We ran r2SCAN on TlCu(BF4)F2 (P21/m) and found that its cell volume (18 atoms) is 262.4 Å³.
When WTe2 (P-6m2) is calculated with rVV10, the unit-cell volume is 246.5 Å³ and the number of formula units Z is 3.
We ran PET-OMAD-S (machine-learned potential) on GaAlN2 (P3m1) and found that its volume of the unit cell (4 atoms) is 43.72 Å³ and its volume per atom is 10.93 Å³.
When TiPd4Zn2In (P4/mmm) is calculated with r2SCAN, the unit cell volume (Z = 1) is 121.8 Å³.
When AgPbMgF7 (Pnma) is calculated with r2SCAN, the cell volume (40 atoms) is 624.4 Å³.
We ran r²SCAN+U on CuMoF5 (P-1) and found that its unit cell volume (7 atoms) is 97.16 Å³ and its volume per atom is 13.88 Å³.
When Hf2Au4Cd3 (P-3m1) is calculated with PBEsol, the volume of the unit cell is 167.7 Å³ and the number of atoms in the cell is 9.
When PrNi2 (Fd-3m) is calculated with r2SCAN, the unit cell volume is 389.0 Å³, the number of atoms in the cell is 24 and the volume per atom is 16.21 Å³.
We ran PET-MAD-S 1.6 (machine-learned potential) on BeCd4Te5 (I-4) and found that its unit-cell volume is 642.1 Å³ and its number of atoms in the cell is 20.
When ScTi(BO3)2 (P-1) is calculated with HSE06, the unit-cell volume is 97.10 Å³ and the number of formula units Z is 1.
When Zn2SnSiAs2P2 (P1) is calculated with PBEsol, the unit cell volume is 173.7 Å³ and the number of formula units Z is 1.
When Nb2CrMn5B2 (P4/mbm) is calculated with r2SCAN, the volume of the unit cell (20 atoms) is 235.6 Å³.
We ran SevenNet-0 (machine-learned potential) on Sr4TeSe3 (P4/mmm) and found that its volume of the conventional unit cell is 264.9 Å³, its number of formula units Z is 1 and its volume per atom is 33.12 Å³.
We ran r²SCANh on Au8Sc7NbS16 (C2/m) and found that its volume of the unit cell (64 atoms) is 1445 Å³.
We ran PBEsol on In3BiO7 (Cmcm) and found that its unit cell volume (Z = 4) is 562.9 Å³ and its volume per atom is 12.79 Å³.
When Ga4TeSe3 (Cm) is calculated with rev-vdW-DF2, the cell volume V (32 atoms) is 850.1 Å³.
When MgScCrS4 (Imma) is calculated with r2SCAN, the unit cell volume is 566.4 Å³, the number of atoms in the cell is 28 and the volume per atom is 20.23 Å³.
We ran r²SCAN+rVV10 on Ba2AsO (I4/m) and found that its unit cell volume is 443.4 Å³, its number of formula units Z is 4 and its volume per atom is 27.71 Å³.
When CdZn4S2Se3 (R3m) is calculated with Stillinger-Weber (force field), the cell volume (hexagonal axes, 30 atoms) is 678.7 Å³.
We ran PBE on Zn2SeTe (P3m1) and found that its unit cell volume is 106.4 Å³, its number of formula units Z is 1 and its volume per atom is 26.60 Å³.
We ran r2SCAN on CrB-type CaSi (Cmcm) and found that its volume of the unit cell (8 atoms) is 189.7 Å³.
When AlSiO3 (P-31m) is calculated with SevenNet-l3i5+D3(BJ) (machine-learned potential), the unit-cell volume (10 atoms) is 110.1 Å³.
We ran PET-OMAD-S (machine-learned potential) on TaNbB2 (P4/mmm) and found that its unit-cell volume is 47.96 Å³ and its number of atoms in the cell is 4.
We ran LDA on fluorite-type CoSi2 (Fm-3m) and found that its volume of the unit cell (12 atoms) is 147.7 Å³.
When MgTaPt6 (P4/mmm) is calculated with BLYP, the unit cell volume (8 atoms) is 133.2 Å³ and the volume per atom is 16.65 Å³.
When UOsSi (P63/mmc) is calculated with r2SCAN, the volume of the unit cell (Z = 2) is 109.9 Å³.
When Co6PdPt (P-6m2) is calculated with r2SCAN, the conventional cell volume is 95.52 Å³ and the number of atoms in the cell is 8.
When WSbO4 (I41/a) is calculated with PET-OMat-S (machine-learned potential), the cell volume (24 atoms) is 315.0 Å³ and the volume per atom is 13.12 Å³.
We ran LDA on Sn3Ge4C (P3m1) and found that its volume of the conventional unit cell (Z = 1) is 181.7 Å³ and its volume per atom is 22.72 Å³.
We ran PBE on ilmenite AgSbO3 (R-3) and found that its cell volume V (hexagonal axes) is 434.2 Å³, its number of formula units Z is 6 and its volume per atom is 14.47 Å³.
We ran PBE on CsCl-type CaTl (Pm-3m) and found that its unit cell volume is 59.87 Å³ and its number of formula units Z is 1.
We ran PET-MAD-S 1.6 (machine-learned potential) on LiAl3 (I4/mmm) and found that its volume of the unit cell (Z = 2) is 128.2 Å³.